Simulation summary

When WRu5 (P-62m, #189) is calculated with r2SCAN, the unit cell volume (6 atoms) is 83.23 Å³.

We ran PBE on MnP-type PdGe (Pnma) and found that its unit cell volume (8 atoms) is 132.7 Å³.

When KAlAs4 (Pnma, #62) is calculated with HSE06, the unit cell volume (Z = 4) is 624.2 Å³.

We ran r2SCAN on Sr6Zn5Al (Cmmm, #65) and found that its unit cell volume is 712.5 Å³, its number of formula units Z is 2 and its volume per atom is 29.69 Å³.

We ran PW91 on ordered Ta0.5Nb0.5P (Imm2, #44) and found that its unit cell volume is 127.8 Å³ and its number of atoms in the cell is 8.

We ran r²SCAN+rVV10 on Mo2RhCo (P4/mmm, #123) and found that its unit cell volume (4 atoms) is 53.95 Å³.

We ran PBEsol on NbNiGe (Pnma, #62) and found that its unit cell volume (12 atoms) is 167.1 Å³ and its volume per atom is 13.92 Å³.

We ran r2SCAN on MgZnTh2N4 (Pmc21, #26) and found that its unit cell volume is 221.1 Å³, its number of atoms in the cell is 16 and its volume per atom is 13.82 Å³.

When Ac2S3 (Pnma, #62) is calculated with r²SCAN+rVV10, the unit cell volume is 553.4 Å³ and the number of formula units Z is 4.

We ran r2SCAN on Ni7RhSi8 (P-1) and found that its unit cell volume is 390.4 Å³ and its number of formula units Z is 2.

When VNiSi (F-43m, #216) is calculated with PBE, the unit cell volume (12 atoms) is 164.7 Å³ and the volume per atom is 13.72 Å³.

When GaTi3N4 (P-6m2, #187) is calculated with r2SCAN, the unit cell volume (Z = 5) is 403.2 Å³.

We ran Tersoff (force field) on SiC (P3m1, #156) (remark: doubtful: it relaxed to a cell whose proportions differ from the given one's by over 8%) and found that its unit cell volume is 130.1 Å³ and its number of atoms in the cell is 12.

When NaInS2 (R-3m) is calculated with HSE06, the unit cell volume (hexagonal axes, 12 atoms) is 251.8 Å³.

We ran r²SCAN+rVV10 on BaSbO2At (Cmcm, #63) and found that its unit cell volume (20 atoms) is 501.4 Å³ and its volume per atom is 25.07 Å³.

When ordered Si0.5Ge2.5P4 (Pm, #6) is calculated with PET-MAD-S 1.6 (machine-learned potential), the unit cell volume (14 atoms) is 320.7 Å³.

We ran r²SCAN+U on Zn4MnO5 (P3m1, #156) and found that its unit cell volume (20 atoms) is 242.0 Å³.

When LaIr3Pb2 (P6/mmm) is calculated with PBEsol, the unit cell volume is 124.9 Å³ and the number of atoms in the cell is 6.

We ran SevenNet-l3i5 (machine-learned potential) on Rb4I3BrF4 (Amm2, #38) and found that its unit cell volume is 737.9 Å³ and its number of formula units Z is 2.

We ran SevenNet-l3i5 (machine-learned potential) on Fe2BiSbO8 (Immm, #71) (remark: not the ground state) and found that its unit cell volume is 290.1 Å³ and its number of formula units Z is 2.

When Pd5Pb (C2/m, #12) is calculated with HSE06, the unit cell volume (12 atoms) is 193.0 Å³.

We ran PBEsol on Au6GaAlCl12 (R-3m) and found that its unit cell volume (hexagonal axes, 60 atoms) is 1371 Å³.

We ran r²SCAN+rVV10 on ReN2H (R3m, #160) and found that its unit cell volume (hexagonal axes) is 105.1 Å³ and its number of atoms in the cell is 12.

When Cd3Hg2ZnS6 (P3m1, #156) is calculated with PET-OMAD-S (machine-learned potential), the unit cell volume (12 atoms) is 288.0 Å³.

We ran PBE on Pb3SeTe2 (P-6m2, #187) and found that its unit cell volume (Z = 1) is 202.1 Å³.

When VO2F (P1, #1) is calculated with r2SCAN, the unit cell volume (Z = 6) is 289.4 Å³.

When Hf4Nb4Mo (I4/mmm, #139) is calculated with r2SCAN, the unit cell volume is 349.1 Å³, the number of formula units Z is 2 and the volume per atom is 19.40 Å³.

When MoReS4 (R3m, #160) is calculated with optB88-vdW, the unit cell volume (hexagonal axes) is 332.8 Å³, the number of formula units Z is 3 and the volume per atom is 18.49 Å³.

When GaB2N2P (P3m1, #156) is calculated with PBE, the unit cell volume (Z = 1) is 59.52 Å³.

We ran vdW-DF3-opt2 on Cd3PCl3 (Pm) and found that its unit cell volume (Z = 1) is 198.0 Å³ and its volume per atom is 28.29 Å³.

When Ga5N2PAs2 (Cm, #8) is calculated with HISS+SOC, the unit cell volume (Z = 2) is 334.5 Å³.

When MgHfO3 (R3c) is calculated with r2SCAN, the unit cell volume (hexagonal axes, Z = 6) is 340.8 Å³.